Calculated properties

With PET-MAD-S 1.6+D3(BJ) (machine-learned potential), we obtain for AgCuF4 (space group P2_1/c) a unit cell volume of 150.1 Å³ and a number of atoms in the cell of 12.
With MACE-MPA-0 (machine-learned potential), we obtain for NaKIn2O2 (space group Cm) a unit cell volume of 269.4 Å³ and a number of formula units Z of 2.
Calculations on MgLaInO4 (space group I4mm) with r2SCAN meta-GGA yield a conventional cell volume (14 atoms) of 176.8 Å³.
Calculations on In2Hf2O7 (space group C2/m) with DFT (PBEsol) yield a unit cell volume of 328.9 Å³ and a number of formula units Z of 2.
Calculations on PrAuAl (space group Pnma) with r2SCAN meta-GGA yield a conventional cell volume (12 atoms) of 271.0 Å³.
With r2SCAN meta-GGA, we obtain for Cd2HgZnS4 (space group Pmm2) a cell volume of 191.4 Å³ and a number of formula units Z of 1.
Calculations on TaS2IBr (space group P-1) with r²SCAN+D3(BJ) yield a unit cell volume (Z = 2) of 265.2 Å³.
With r2SCAN meta-GGA, we obtain for rock-salt titanium mononitride (space group Fm-3m) a cell volume (Z = 4) of 75.82 Å³.